Computed values

compound, space group, functional, remark, ΔE_f [eV per atom]
Zr2NbCo2, "Immm, orthorhombic", optB88-vdW, -, -0.30
orthorhombic BaPbO3, -, r²SCAN, -, -1.92
V3Fe2Ru2, "R-3m, rhombohedral", r²SCAN, -, -0.18
ZrNbTi2Si4, "Pmmm, orthorhombic", optB88-vdW, doubtful: it includes the strain energy of another functional's geometry, -0.38